Computed values

| compound | symmetry | system | theory | result |
|---|---|---|---|---|
| BaIn2Se2S2 | Cccm | - | r2SCAN+rVV10 | V_zz(Ba) 4.90 ×10²¹ V/m²; Ba quadrupolar asymmetry parameter η_Q 0.29; magnitude of C_Q(Ba) 27.9 MHz; highest pure quadrupole resonance frequency of barium 14.2 MHz; V_zz(In) -7.91 ×10²¹ V/m²; In quadrupolar asymmetry parameter η_Q 0.34 |
| SrSn2Br6·5H2O | C2/c | - | r2SCAN+rVV10 | energy above the convex hull 8 meV per atom; cohesion energy 3.50 eV per atom; crystal density 3.76 g/cm3; energy of formation including the spin-orbit interaction -1.190 eV per atom |
| Lu5Os2O12 | C2/m | - | r2SCAN meta-GGA | conduction-band effective mass 9.10 m_e |
| C14H10O10 | P-1 | - | r2SCAN+rVV10 | H–O nearest-neighbor distance 0.97 Å; C–H nearest-neighbor distance 1.08 Å; C–O nearest-neighbor distance 1.22 Å; nearest-neighbour C–C distance 1.39 Å |
| Ca5Si4 | C2/m | - | r2SCAN meta-GGA | reflectance at 450 nm 46 %; reflectance at 550 nm 46 %; reflectance at 633 nm 40 %; reflectance at 650 nm 40 % |
| Sr2PtH4 | I4/mmm | neutral platinum self-interstitial (Pt_i), 35-atom supercell, referenced to the pure elements | PET-OMAD-S (machine-learned potential) | energy of formation -0.33 eV |
| V5Mn4Fe | P4/mmm | - | r2SCAN meta-GGA | single-crystal elastic constant C11 198 GPa; single-crystal elastic constant C12 40.9 GPa; single-crystal elastic constant C13 45.3 GPa; single-crystal elastic constant C33 208 GPa; single-crystal elastic constant C44 86.6 GPa; single-crystal elastic constant C66 85.3 GPa |
| FePd6Te | P4/mmm | - | r2SCAN meta-GGA | Fermi-level density of states 0.82 per eV per atom |
| ordered Cs3AuBr1.5Cl0.5 | C2/m | - | r2SCAN+rVV10 | average net Bader charge per Cs atom 0.82 e; average net Bader charge per Au atom -0.78 e; average net Bader charge per Br atom -0.83 e; average net Bader charge per Cl atom -0.86 e |
| CsMnSn2Cl8 | P-1 | - | r2SCAN+U+rVV10 | effective density of states at the valence band edge at room temperature 1.6e+20 per cm³; energy separation to the next valence band of the same spin 0.17 eV; depth of the opposite-spin valence-band top below the VBM 0.04 eV |
| pyrite-type GeN2 | Pa-3 | - | r2SCAN meta-GGA | modulus of rigidity 250 GPa; Young's modulus of elasticity 574 GPa |
| SrCF | C2/m | - | r2SCAN meta-GGA | conduction-band effective mass 0.91 m_e |
| Ag2MgF8 | P21/c | - | HSE06 hybrid DFT | computed VBM–CBM gap 3.19 eV |
| InCrF4 | C2/c | - | r2SCAN+U | In RMS displacement per axis at 0 K 0.052 Å; Cr RMS displacement per axis at 0 K 0.039 Å; F RMS displacement per axis at 0 K 0.065 Å |
| Sr2IrPtSn4 | Amm2 | - | r2SCAN meta-GGA | enthalpy of formation -0.70 eV per atom |
| MgSb | Pbca | - | r2SCAN+rVV10 | average net Bader charge per Mg atom 1.53 e; average net Bader charge per Sb atom -1.53 e |